Calculated properties

1. C-type scandium(III) oxide, zirconium on the scandium site next to a missing scandium atom: PBE0 (remark: the host may rearrange around Zr_Sc–v_Sc(+1)) binding energy (positive if they attract) (Zr_Sc(+1) + v_Sc(0) → Zr_Sc–v_Sc(+1)) 0.38 eV
2. sapphire (aluminium oxide), hafnium on the aluminum site next to hafnium on the aluminum site: HSE (remark: some electrons of Hf_Al–Hf_Al(-3) may be the host's own; some electrons of Hf_Al(-2) may be the host's own) binding energy (positive if they attract) (Hf_Al(-2) + Hf_Al(-1) → Hf_Al–Hf_Al(-3)) 1.95 eV
3. rutile TiO2 (space group P42/mnm), F on O's site next to a vacancy of O: HSE (remark: sensitive to the host's soft mode; F_O–v_O(+3) may not be converged) binding energy (positive if they attract) (F_O(+1) + v_O(+2) → F_O–v_O(+3)) 0.04 eV
4. alpha-gallium(III) nitride, carbon on the gallium site next to magnesium on the gallium site: HSE binding energy (positive if they attract) (C_Ga(+2) + Mg_Ga(-1) → C_Ga–Mg_Ga(+1)) 1.44 eV, binding energy (positive if they attract) (C_Ga(+1) + Mg_Ga(-1) → C_Ga–Mg_Ga(0)) 0.66 eV